Calculated properties

When triclinic C$_6$H$_{11}$ClNO$_2$Rh in P-1 is calculated with r2SCAN+rVV10, the stiffness coefficient c$_{24}$ is 0.6 GPa, the stiffness coefficient c$_{25}$ is -0.2 GPa, the stiffness coefficient c$_{26}$ is -2.7 GPa, the stiffness coefficient c$_{34}$ is -2.2 GPa, the stiffness coefficient c$_{35}$ is -1.3 GPa and the stiffness coefficient c$_{36}$ is 1.1 GPa.
When Ti4BN2 in Cmcm is calculated with r²SCAN, the stiffness coefficient c$_{11}$ is 403 GPa, the stiffness coefficient c$_{12}$ is 158 GPa, the stiffness coefficient c$_{13}$ is 126 GPa, the stiffness coefficient c$_{22}$ is 388 GPa, the stiffness coefficient c$_{23}$ is 151 GPa and the stiffness coefficient c$_{33}$ is 432 GPa.
We ran r²SCAN on tetragonal Pt$_8$V in I4/mmm and found that its stiffness coefficient c$_{11}$ is 384 GPa, its stiffness coefficient c$_{12}$ is 197 GPa, its stiffness coefficient c$_{13}$ is 234 GPa, its stiffness coefficient c$_{33}$ is 363 GPa, its stiffness coefficient c$_{44}$ is 115 GPa and its stiffness coefficient c$_{66}$ is 72.9 GPa.
We ran r²SCAN on Ca3Ru2Ge4 in C2/m and found that its stiffness coefficient c$_{11}$ is 96.4 GPa, its stiffness coefficient c$_{12}$ is 55.4 GPa, its stiffness coefficient c$_{13}$ is 41.0 GPa, its stiffness coefficient c$_{22}$ is 131 GPa, its stiffness coefficient c$_{23}$ is 46.1 GPa and its stiffness coefficient c$_{33}$ is 156 GPa.
When ZnNiFeF6 in P42nm is calculated with r2SCAN+U and HSE06, the stiffness coefficient c$_{11}$ is 138 GPa, the stiffness coefficient c$_{12}$ is 108 GPa, the stiffness coefficient c$_{13}$ is 96.4 GPa, the stiffness coefficient c$_{33}$ is 201 GPa, the stiffness coefficient c$_{44}$ is 37.2 GPa and the stiffness coefficient c$_{66}$ is 89.9 GPa.
We ran r²SCAN on orthorhombic Ga$_3$Zn$_8$Y$_3$ in Immm and found that its stiffness coefficient c$_{11}$ is 165 GPa, its stiffness coefficient c$_{12}$ is 56.1 GPa, its stiffness coefficient c$_{13}$ is 35.4 GPa, its stiffness coefficient c$_{22}$ is 129 GPa, its stiffness coefficient c$_{23}$ is 56.6 GPa and its stiffness coefficient c$_{33}$ is 166 GPa.
We ran r²SCAN on tetragonal Mo$_4$SiB in P4/mcc and found that its stiffness coefficient c$_{11}$ is 464 GPa, its stiffness coefficient c$_{12}$ is 179 GPa, its stiffness coefficient c$_{13}$ is 196 GPa, its stiffness coefficient c$_{33}$ is 428 GPa, its stiffness coefficient c$_{44}$ is 157 GPa and its stiffness coefficient c$_{66}$ is 161 GPa.
When orthorhombic AlPt$_3$Ca$_3$ in Cmcm is calculated with r²SCAN, the stiffness coefficient c$_{11}$ is 132 GPa, the stiffness coefficient c$_{12}$ is 59.9 GPa, the stiffness coefficient c$_{13}$ is 60.9 GPa, the stiffness coefficient c$_{22}$ is 96.8 GPa, the stiffness coefficient c$_{23}$ is 58.0 GPa and the stiffness coefficient c$_{33}$ is 113 GPa.
When cubic RhLaTe in F-43m is calculated with r2SCAN+rVV10 and r2SCAN, the stiffness coefficient c$_{11}$ is 177 GPa, the stiffness coefficient c$_{12}$ is 57.0 GPa and the stiffness coefficient c$_{44}$ is 24.2 GPa.
When La8SiSb5 in I-4 is calculated with r2SCAN+rVV10, the stiffness coefficient c$_{11}$ is 114 GPa, the stiffness coefficient c$_{12}$ is 36.1 GPa, the stiffness coefficient c$_{13}$ is 31.1 GPa, the stiffness coefficient c$_{33}$ is 105 GPa, the stiffness coefficient c$_{44}$ is 23.8 GPa and the stiffness coefficient c$_{66}$ is 25.9 GPa.
When tetragonal Al$_4$Pt$_3$IrCa$_2$ in P-4m2 is calculated with r²SCAN, the stiffness coefficient c$_{11}$ is 170 GPa, the stiffness coefficient c$_{12}$ is 88.4 GPa, the stiffness coefficient c$_{13}$ is 101 GPa, the stiffness coefficient c$_{33}$ is 166 GPa, the stiffness coefficient c$_{44}$ is 39.7 GPa and the stiffness coefficient c$_{66}$ is 54.1 GPa.
We ran r²SCAN on Sc5Zr2 in C2/c and found that its stiffness coefficient c$_{44}$ is 38.4 GPa, its stiffness coefficient c$_{55}$ is 39.9 GPa, its stiffness coefficient c$_{66}$ is 35.0 GPa, its stiffness coefficient c$_{15}$ is -2.2 GPa, its stiffness coefficient c$_{25}$ is -3.7 GPa and its stiffness coefficient c$_{35}$ is -1.1 GPa.